Calculations on triclinic Ca1 Fe1 O14 P4 V1 [No. 1] with r²SCAN+U yield a ΔE_hull of 18 meV atom⁻¹ and a density of 3.12 g/cc.

Calculations on triclinic Al1 Ce1 H8 Li2 [No. 2] with r²SCAN yield a ΔE_hull of 53 meV atom⁻¹, a cohesive energy of 2.82 eV atom⁻¹ and a density of 2.81 g/cc.

With r²SCAN, we obtain for monoclinic Ga1 Na1 O5 Te1 [No. 15] a ΔE_hull of 0.0 meV atom⁻¹, a cohesive energy of 4.18 eV atom⁻¹, a density of 5.03 g/cc and a formation energy per atom including spin-orbit coupling of -1.626 eV atom⁻¹.

Calculations on Rb4AuHCl2 [P2/m] with r²SCAN+rVV10 yield a ΔE_hull of 57 meV atom⁻¹, a cohesive energy of 2.73 eV atom⁻¹, a density of 3.62 g/cc and a formation energy per atom including spin-orbit coupling of -1.202 eV atom⁻¹.

With r²SCAN, we obtain for triclinic F3 K1 Tl1 [No. 2] a ΔE_hull of 39 meV atom⁻¹, a cohesive energy of 3.53 eV atom⁻¹, a density of 5.12 g/cc and a formation energy per atom including spin-orbit coupling of -2.382 eV atom⁻¹.

With r²SCAN, we obtain for monoclinic Ca1 O8 P2 Zr1 [No. 12] a ΔE_hull of 42 meV atom⁻¹, a cohesive energy of 6.13 eV atom⁻¹ and a density of 3.38 g/cc.

Calculations on TlCoMnCl6 [P1] with r²SCAN+U+rVV10 yield a ΔE_hull of 77 meV atom⁻¹, a density of 3.76 g/cc and a formation energy per atom including spin-orbit coupling of -1.130 eV atom⁻¹.

With r²SCAN+U, we obtain for monoclinic Bi1 Co4 O8 [No. 12] a ΔE_hull of 110 meV atom⁻¹, a density of 6.29 g/cc and a formation energy per atom including spin-orbit coupling of -1.068 eV atom⁻¹.